DFT results

## Y4SiSbTe2 (P2/m, no. 10)
r²SCAN+rVV10 results
D(E_F): 0.26 per eV per atom

## MgRuAl11 (C2/m)
r2SCAN results
D(E_F): 0.42 per eV per atom

## La6P2TeSe3 (C2/m, no. 12)
r²SCAN+rVV10 results
D(E_F): 0.39 per eV per atom

## MgAg5Au6 (Cmmm, no. 65)
r2SCAN results
D(E_F): 0.27 per eV per atom